Simulation summary

Y2Pt2Cd (C2/m) | PBEsol | computed electronic band gap 0.00 eV
La2PtPd (Fm-3m) | PBEsol | computed electronic band gap 0.00 eV
ScAlGa (I4/mmm) | r²SCAN | computed electronic band gap 0.00 eV
InS (Pnnm) | HSE06 | computed electronic band gap 2.20 eV; vs measured: band gap 2.07 eV (orthorhombic, 4.2 K)